DFT results

MnCrTi(PO4)3 (R3c, no. 161) was studied in r2SCAN+U (remark: the magnetic order is undecided), where its magnetic moment equals 0.1 μB per atom.

Zr2Ta3Fe (P63/mmc, no. 194) was studied in r2SCAN meta-GGA, where its resistivity times mean free path along worst axis equals 17.2 ×10⁻¹⁶ Ω m² and its spin polarisation of current equals -1 %.

LaAlBr (R-3m, no. 166) was studied in HSE06 hybrid DFT, where its computed band gap equals 0.0 eV.

NiPtGeO5 (P21/c, no. 14) was studied in r2SCAN+U, where its density equals 8.43 g/cm³ and its energy above competing phases equals 68 meV/atom.